{"formula": "Ga1 Ge2 Sn1", "sg": "I-42d", "xc": "DFT (r2SCAN)", "formation energy relative to the convex hull [meV per atom]": 91, "E_coh per atom [eV/atom]": 3.37, "total density of states (TDOS) at E_F [per eV per atom]": 0.48, "band value of the electronic specific heat coefficient [mJ/(mol K²)]": 4.52, "ρ_calc [g/cc]": 5.37, "formation energy with SOC [eV/atom]": 0.090}
{"formula": "delta-Ni2Al3", "sg": "P-3m1", "xc": "DFT (r2SCAN)", "formation energy relative to the convex hull [meV per atom]": 0.0, "E_coh per atom [eV/atom]": 4.66, "total density of states (TDOS) at E_F [per eV per atom]": 0.23, "band value of the electronic specific heat coefficient [mJ/(mol K²)]": 2.75, "ρ_calc [g/cc]": 4.87, "measured": "density = 4.9 g/cm³"}
{"formula": "SrPtZn", "sg": "P4/nmm", "xc": "DFT (r2SCAN)", "formation energy relative to the convex hull [meV per atom]": 26, "E_coh per atom [eV/atom]": 3.74, "total density of states (TDOS) at E_F [per eV per atom]": 0.23, "band value of the electronic specific heat coefficient [mJ/(mol K²)]": 1.65, "ρ_calc [g/cc]": 8.44, "formation energy with SOC [eV/atom]": -0.720}
{"formula": "Ge1 Pt2 Si1 Y1", "sg": "P4/nmm", "xc": "DFT (r2SCAN)", "formation energy relative to the convex hull [meV per atom]": 11, "E_coh per atom [eV/atom]": 5.85, "total density of states (TDOS) at E_F [per eV per atom]": 0.48, "band value of the electronic specific heat coefficient [mJ/(mol K²)]": 5.65, "ρ_calc [g/cc]": 10.83, "formation energy with SOC [eV/atom]": -1.034}
{"formula": "Ca2 Ge4 Sr1", "sg": "Immm", "xc": "DFT (r2SCAN)", "formation energy relative to the convex hull [meV per atom]": 33, "E_coh per atom [eV/atom]": 3.71, "total density of states (TDOS) at E_F [per eV per atom]": 0.37, "band value of the electronic specific heat coefficient [mJ/(mol K²)]": 6.09, "ρ_calc [g/cc]": 4.36}
{"formula": "Al2 Nb1 Ta2 W3", "sg": "Pm", "xc": "PBEsol+DMFT", "Sommerfeld constant [mJ/(mol K²)]": 18.392}
{"formula": "Al1 Fe1 Si1", "sg": "Fddd", "xc": "r2SCAN+DMFT at 600 K with a fixed double counting", "magnetic-ion contribution to the states at the poorer edge of the DMFT gap (0 if there is no gap or a wide band sets it) [%]": 0.00, "electronic heat capacity coefficient by DMFT [mJ/(mol K²)]": 15}
{"formula": "Cu2 Sr3", "sg": "R-3", "xc": "DFT (r2SCAN)", "formation energy relative to the convex hull [meV per atom]": 60, "E_coh per atom [eV/atom]": 2.64, "total density of states (TDOS) at E_F [per eV per atom]": 0.61, "band value of the electronic specific heat coefficient [mJ/(mol K²)]": 7.20, "ρ_calc [g/cc]": 3.88}
{"formula": "tetradymite (Bi2Te2S)", "sg": "R-3m", "xc": "r2SCAN+rVV10", "heat capacity at constant volume (50 K) [J/(mol K)]": 67.5, "heat capacity at constant volume (100 K) [J/(mol K)]": 102.5, "heat capacity at constant volume (200 K) [J/(mol K)]": 118.5, "heat capacity at constant volume (298 K) [J/(mol K)]": 121.5, "heat capacity at constant volume (600 K) [J/(mol K)]": 124.0, "heat capacity at constant volume (1000 K) [J/(mol K)]": 124.5}
{"formula": "Au1 Pd2 Si4", "sg": "R-3m", "xc": "DFT (r2SCAN)", "formation energy relative to the convex hull [meV per atom]": 152, "E_coh per atom [eV/atom]": 4.47, "total density of states (TDOS) at E_F [per eV per atom]": 0.27, "band value of the electronic specific heat coefficient [mJ/(mol K²)]": 4.41, "ρ_calc [g/cc]": 7.57, "formation energy with SOC [eV/atom]": -0.154}
{"formula": "Al3 La2 Pd1 Zn4", "sg": "P-4m2", "xc": "DFT (r2SCAN)", "formation energy relative to the convex hull [meV per atom]": 76, "E_coh per atom [eV/atom]": 3.36, "total density of states (TDOS) at E_F [per eV per atom]": 0.42, "band value of the electronic specific heat coefficient [mJ/(mol K²)]": 10.0, "ρ_calc [g/cc]": 6.08}
{"formula": "Ir1 Mg1 Zn1", "sg": "Imma", "xc": "DFT (r2SCAN)", "formation energy relative to the convex hull [meV per atom]": 0.0, "E_coh per atom [eV/atom]": 3.82, "total density of states (TDOS) at E_F [per eV per atom]": 0.44, "band value of the electronic specific heat coefficient [mJ/(mol K²)]": 3.12, "ρ_calc [g/cc]": 9.96, "formation energy with SOC [eV/atom]": -0.383}